Computed values

| compound | symmetry | case | method | bulk modulus [GPa] |
|---|---|---|---|---|
| Mg3ZnSTeSe2 | Amm2 | at the lattice parameters of Cd3ZnSTeSe2 | vdW-DF2 | 25 |
| Ca5Ni16H19 | P4/mmm | - | DFT-r2SCAN | 129 |